First-principles data

HSEsol run on CrBr3 (R-3) finished: total magnetic moment = 3.0 μB per formula unit
PBEsol run on intermetallic MoMnNi6 (No. 187) (remark: another spin order may be lower) finished: total magnetic moment = 4.24 μB per formula unit
r2SCAN run on CuIrO3 (P2/m) (remark: the magnetic order is undecided) finished: total magnetic moment = 0.1 μB per formula unit
PBE run on intermetallic CuFeCoAu (No. 25) (remark: another spin order may be lower) finished: total magnetic moment = 4.62 μB per formula unit
N12-SX run on manganese tin chloride (MnSnCl6) (No. 149) (remark: not the ground state) finished: total magnetic moment = 5.00 μB per formula unit
optB86b-vdW run on alpha-germanium monoselenide (No. 62) finished: total magnetic moment = 0.00 μB per formula unit
r2SCAN run on strontium bismuth oxide (Sr3Bi2O6) (No. 139) finished: total magnetic moment = 0.00 μB per formula unit
r2SCAN run on Mg3B6C8 (C2221) finished: total magnetic moment = 0.00 μB per formula unit
r2SCAN run on intermetallic Fe6Pt5Ni (No. 71) finished: total magnetic moment = 21.46 μB per formula unit
r2SCAN+rVV10 run on CrOsO4 (I41md) finished: total magnetic moment = 0.00 μB per formula unit
r2SCANh run on orthorhombic neodymium orthoferrite (remark: 4f moments left out) finished: total magnetic moment = 0.00 μB per formula unit
r2SCAN+rVV10 run on Be2(BO3)Br (No. 143) finished: total magnetic moment = 0.00 μB per formula unit
PBEsol run on intermetallic MnPdNi4 (No. 2) (remark: another spin order may be lower) finished: total magnetic moment = 6.14 μB per formula unit
HSE06+D3 run on AuSeO3 (No. 2) finished: total magnetic moment = 0.00 μB per formula unit
r2SCAN run on calcium chromium selenide (Ca3CrSe5) (No. 193) finished: total magnetic moment = 0.00 μB per formula unit
r2SCAN+rVV10 run on calcium magnesium fluoride (Ca3Mg5F16) (No. 14) finished: total magnetic moment = 0.00 μB per formula unit
r2SCAN run on copper magnesium titanium oxide (Cu2MgTiO4) (No. 15) finished: total magnetic moment = 0.00 μB per formula unit
PBE run on sodium gadolinium sulfide (NaGdS2) (No. 166) finished: total magnetic moment = 0.00 μB per formula unit